Computed values

When tetragonal NaPd2In (space group I4/mmm) is calculated with r2SCAN, the conventional cell volume is 136.6 Å³ and the number of atoms in the cell is 8. We ran B3LYP on sulvanite Cu3NbSe4 (space group P-43m) and found that its volume of the conventional unit cell is 202.6 Å³ and its number of formula units Z is 1. When tetragonal YMnRuP2 (space group I-4m2) is calculated with HSE06, the unit-cell volume (10 atoms) is 147.2 Å³ and the volume per atom is 14.72 Å³. We ran r2SCAN on monoclinic Li3CuBeS3 (space group Cm) and found that its cell volume is 245.6 Å³, its number of atoms in the cell is 16 and its volume per atom is 15.35 Å³. When monoclinic BaCaIn2AsP (space group C2/m) is calculated with PBEsol, the volume of the unit cell is 663.6 Å³, the number of formula units Z is 4 and the volume per atom is 27.65 Å³. We ran HISS on monoclinic LiHg2TlSe2S2 (space group C2) and found that its unit cell volume (Z = 2) is 415.7 Å³ and its volume per atom is 25.98 Å³. We ran PET-MAD-S 1.6 (machine-learned potential) on Ag3VSe4 (space group I-43m) and found that its cell volume V (Z = 2) is 341.6 Å³ and its volume per atom is 21.35 Å³. When trigonal Ti4Se7Te (space group P3m1) is calculated with HSE06+D3(BJ), the cell volume V is 249.0 Å³, the number of formula units Z is 1 and the volume per atom is 20.75 Å³. When SnGe4SiN8 (space group Pm) is calculated with r2SCAN, the volume of the conventional unit cell is 178.0 Å³ and the number of formula units Z is 1. We ran PBEsol on MoSiC2 (space group P3m1) and found that its volume of the conventional unit cell (8 atoms) is 91.36 Å³ and its volume per atom is 11.42 Å³. When monoclinic PtRuNiSi3 (space group Pm) is calculated with r2SCAN, the cell volume (12 atoms) is 155.9 Å³ and the volume per atom is 12.99 Å³. We ran HISS on tetragonal MgNi2Ga (space group P4/mmm) (remark: doubtful: it relaxed to a cell whose proportions differ from the given one's by over 8%) and found that its cell volume V (4 atoms) is 49.69 Å³. We ran r2SCAN on SrCaMn2O6 (space group P21/m) and found that its cell volume is 212.0 Å³ and its number of formula units Z is 2. When orthorhombic ZrPtGeSi (space group Pmn2_1) is calculated with HSE06, the unit cell volume (Z = 2) is 134.4 Å³. We ran r2SCAN on cubic Ba12Pd6Sb (space group Im-3) and found that its volume of the conventional unit cell is 1473 Å³ and its number of formula units Z is 2. When SrGaSn (space group P63/mmc) is calculated with r2SCAN, the unit cell volume is 341.0 Å³ and the number of atoms in the cell is 12.